Compound; Space group; Theory; Result
NaCl-type scandium antimonide; -; r2SCAN+rVV10; "mean Bader charge (Sc) 1.58 e; mean Bader charge (Sb) -1.58 e"
Na2TlScI6; R3; r2SCAN+rVV10; "mean Bader charge (Na) 0.87 e; mean Bader charge (Tl) 0.60 e; mean Bader charge (Sc) 1.82 e; mean Bader charge (I) -0.69 e"